We ran DFT-r2SCAN on Sr3Mg2P4 in C2/m and found that its a-axis lattice constant is 16.02 Å, its b-axis length is 4.337 Å, its lattice parameter c is 6.847 Å, its calculated density is 3.275 g/cm^3, its mean NN distance is 2.668 Å and its β (conventional cell) is 111.9 deg.